Calculations on orthorhombic Zr₃PtP (Cmcm, No. 63) with r2SCAN yield a hull distance of 83 meV atom⁻¹, a cohesive energy of the solid of 6.34 eV per atom, a D(EF) of 0.46 per eV per atom, an unrenormalized Sommerfeld coefficient γ0 of 5.45 mJ/(mol K²), a ρ_calc of 8.20 g/cm3 and a ΔEf with SOC of -1.116 eV per atom.